Calculated properties

crystal & space group & theory & result & experiment \\
\hline
CoMgSb & R$\bar{3}$m & r²SCAN + spin-orbit coupling & MAE per unit volume -1.58 MJ/m³; magnetocrystalline anisotropy (MCA) -0.53 meV per magnetic atom & - \\
Rh$_{3}$Co$_{3}$CaAs$_{4}$ & P$\bar{6}$m2 & r²SCAN + spin-orbit coupling & MAE per unit volume 0.24 MJ/m³; magnetocrystalline anisotropy (MCA) 0.079 meV per magnetic atom & - \\
Zr$_{2}$FeS$_{4}$ & Cm & r²SCAN + spin-orbit coupling & MAE per unit volume 0.13 MJ/m³; magnetocrystalline anisotropy (MCA) 0.12 meV per magnetic atom & - \\
Pt$_{3}$Mn & P6$_{3}$/mmc & r²SCAN + spin-orbit coupling & MAE per unit volume -0.41 MJ/m³; magnetocrystalline anisotropy (MCA) -0.16 meV per magnetic atom; μ₀M_spin 0.91 T & Pt3Mn (AuCu3 type, Pm-3m): saturation magnetisation = 0.5 T (293 K) \\